First-principles data

TiSb3P in Pm; HSE06 hybrid DFT; unit cell volume (5 atoms) 117.6 Å³; volume per atom 23.52 Å³
La₂SeSF₂ in #99; r2SCAN meta-GGA; unit cell volume (6 atoms) 119.3 Å³
Nb₂NiPt intermetallic in #10; DFT (PBEsol); unit cell volume (8 atoms) 119.4 Å³
SrMgGa intermetallic in #129; r2SCAN meta-GGA; unit cell volume (Z = 2) 166.4 Å³; volume per atom 27.74 Å³
zinc lead phosphide ZnPbP₂ in #122; HISS; unit cell volume 375.5 Å³; number of atoms in the cell 16; volume per atom 23.47 Å³
Ru in Fm-3m; r2SCAN meta-GGA; unit cell volume 54.58 Å³; number of atoms in the cell 4
calcium manganese fluoride CaMnF₅ in #15; r2SCAN+rVV10; unit cell volume 399.8 Å³; number of formula units Z 4
LuLa intermetallic in #187; DFT (PBEsol); unit cell volume (Z = 1) 62.13 Å³
lithium calcium silicide Li₂CaSi in #216; DFT (PBEsol); unit cell volume (Z = 4) 308.4 Å³; volume per atom 19.27 Å³
ScSbSeTe₂ in #12; r2SCAN+rVV10; unit cell volume 602.9 Å³; number of atoms in the cell 20
BiBa₂O₃I in #148; r2SCAN+rVV10; unit cell volume (hexagonal axes, Z = 6) 1135 Å³; volume per atom 27.02 Å³
CaCoGe in P4/nmm; mBEEF (remark: doubtful: it relaxed to a cell whose proportions differ from the given one's by over 8%); unit cell volume 120.1 Å³; number of atoms in the cell 6